Calculated properties

(010)-oriented Ir₉O surface in Cmcm, no. 63, slab: large / DFT (r2SCAN) / adsorption energy of H by r2SCAN -1.11 eV / adsorption energy of CH3 by r2SCAN 0.38 eV / adsorption energy of H less that of CH3 by r2SCAN -1.49 eV